{"formula": "SnO2", "sg": "P42/mnm", "case": "Mn migration by the interstitial mechanism, rutile, charge +3, unpaired electrons: 4", "xc": "r²SCAN", "energy barrier for migration along [0 0 1] [eV]": 0.65, "upper-bound estimate of the three-dimensional migration energy barrier [eV]": 1.83}
{"formula": "bulk 2H-MoS2", "case": "interstitial Ti (Ti_i) diffusion, q=+2, unpaired electrons: 2", "xc": "r²SCAN", "remark": "r2SCAN's barrier changed by -0.16 eV from the smaller supercell to the larger, so it may not be converged in the cell's size; this method missed its lab check", "migration energy barrier E_m within the (0 0 1) plane [eV]": 1.10}